Calculated properties

crystal & symmetry & theory & remark & energy per atom referenced to the I$\bar{4}$ atomic arrangement [meV per atom] \\
\hline
AgLiIn2Te4 & P1 & hybrid DFT (HSE06) & doubtful: it includes the strain energy of another functional's geometry & 39.82 \\
orthorhombic Ag2 Cl4 Zn1 & Ama2 & DFT (r2SCAN) & doubtful: it includes the strain energy of another functional's geometry & 36.88 \\
orthorhombic Ag1 Cd1 S4 Tl1 Zn1 & Aem2 & CAM-B3LYP & doubtful: it includes the strain energy of another functional's geometry & 4.351 \\